Computed values

Q: What does DFT (PBEsol) give for cubic Al3Ag (#221)?
A: The unit-cell volume (Z = 1) is 65.81 Å³.

Task: estimate the r2SCAN+rVV10 result for C8H12Cl4N4S2Zn (P-1).
Answer: unit-cell volume (62 atoms) 769.4 Å³ and volume per atom 12.41 Å³

Q: What does r2SCAN meta-GGA give for CeNpPSe (R3m)?
A: The unit-cell volume (hexagonal axes, Z = 3) is 309.2 Å³.

Q: What does DFT (PBEsol) give for tetragonal Al2Li (#129)?
A: The unit-cell volume (Z = 2) is 107.2 Å³ and the volume per atom is 17.87 Å³.

Task: estimate the r2SCAN+rVV10 result for trigonal DySi3O (#164).
Answer: unit-cell volume 546.0 Å³ and number of formula units Z 6

Q: What does DFT (PBEsol) give for tetragonal La3GeN (#127)?
A: The unit-cell volume (Z = 2) is 244.0 Å³.

Q: What does SevenNet-l3i5 (machine-learned potential) give for trigonal Al2Ti6O (#164)?
A: The unit-cell volume (Z = 1) is 136.9 Å³.

Q: What does mBEEF give for trigonal FeBaSO6 (#149)?
A: The unit-cell volume (Z = 1) is 113.1 Å³.

Q: What does r2SCAN+rVV10 give for trigonal CrBi4GdGe6Te15 (#143)?
A: The unit-cell volume (Z = 1) is 820.5 Å³.

Q: What does r2SCAN meta-GGA give for tetragonal Ir4La2LiGe3 (#115)?
A: The unit-cell volume (Z = 1) is 184.1 Å³.

Task: estimate the DFT-LDA result for O1-NiO2 (P-3m1).
Answer: unit-cell volume 26.70 Å³, number of formula units Z 1 and volume per atom 8.899 Å³

Task: estimate the PET-MAD-S 1.6+D3(BJ) (machine-learned potential) result for trigonal AlAsSiS (#156).
Answer: unit-cell volume (4 atoms) 88.56 Å³

Q: What does DFT (PBEsol) give for cubic AlCuY2 (#225)?
A: The unit-cell volume (Z = 4) is 350.7 Å³.

Task: estimate the r2SCAN meta-GGA result for triclinic PbAl3CdAs5 (#1).
Answer: unit-cell volume 253.6 Å³ and number of atoms in the cell 10

Q: What does MACE-MPA-0 (machine-learned potential) give for tetragonal AuCs3Cl2 (#139)?
A: The unit-cell volume is 542.4 Å³, the number of atoms in the cell is 12 and the volume per atom is 45.20 Å³.

Q: What does MACE-MPA-0 (machine-learned potential) give for orthorhombic GaInNAs (#25) (remark: doubtful: it relaxed to a cell whose proportions differ from the given one's by over 8%)?
A: The unit-cell volume (4 atoms) is 75.99 Å³ and the volume per atom is 19.00 Å³.

Task: estimate the r2SCAN meta-GGA result for tetragonal HfGe2BiO8 (#119).
Answer: unit-cell volume 297.1 Å³ and number of atoms in the cell 24

Task: estimate the DFT (PBEsol) result for cubic IrV6Ge (#200).
Answer: unit-cell volume (Z = 1) 105.0 Å³

Task: estimate the r2SCAN meta-GGA result for Ca2Fe2Ni15 (R-3m).
Answer: unit-cell volume (hexagonal axes, 57 atoms) 712.5 Å³ and volume per atom 12.50 Å³

Q: What does r2SCAN meta-GGA give for tetragonal Al5AuLa (#123)?
A: The unit-cell volume (7 atoms) is 140.6 Å³.

Q: What does r2SCAN meta-GGA give for orthorhombic Ga2O3 (#62) (remark: doubtful: the cells may differ in a second way, such as a distortion that only some of them made, so their differences needn't come from the stated change)?
A: The unit-cell volume (20 atoms) is 231.7 Å³.

Task: estimate the DFT (PBE) result for monoclinic ZnSn5SSe5 (#6).
Answer: unit-cell volume (12 atoms) 352.3 Å³ and volume per atom 29.36 Å³

Q: What does PET-OMat-S+D3(BJ) (machine-learned potential) give for cubic InAgK2F6 (#225)?
A: The unit-cell volume is 711.9 Å³ and the number of atoms in the cell is 40.

Q: What does r2SCAN meta-GGA give for cubic Ir4Ra3Ge4 (#217)?
A: The unit-cell volume (22 atoms) is 506.2 Å³.

Q: What does r2SCAN meta-GGA give for monoclinic AgCo4NbTi2 (#10) (remark: doubtful)?
A: The unit-cell volume (Z = 2) is 216.6 Å³.

Task: estimate the r2SCAN meta-GGA result for Ti2InC (P63/mmc).
Answer: unit-cell volume (8 atoms) 120.6 Å³

Task: estimate the HSE06 hybrid DFT result for MoZrTa2Si2 (Fmm2).
Answer: unit-cell volume (24 atoms) 390.3 Å³

Task: estimate the DFT (PBE) result for Cu3SiS4 (Pmn21).
Answer: unit-cell volume (Z = 2) 285.8 Å³

Task: estimate the DFT (PBEsol) result for orthorhombic TiTa2ZrSi4 (#25) (remark: doubtful).
Answer: unit-cell volume 126.3 Å³, number of formula units Z 1 and volume per atom 15.79 Å³

Q: What does r2SCAN meta-GGA give for Ti3GeO8 (C222)?
A: The unit-cell volume is 268.8 Å³ and the number of formula units Z is 2.

Q: What does r2SCAN meta-GGA give for rhombohedral Ca3Li4O5 (#166)?
A: The unit-cell volume (hexagonal axes, 36 atoms) is 394.9 Å³ and the volume per atom is 10.97 Å³.

Q: What does r2SCAN meta-GGA give for tetragonal Al2Pd2NiMnTi2 (#115)?
A: The unit-cell volume is 109.4 Å³, the number of atoms in the cell is 8 and the volume per atom is 13.68 Å³.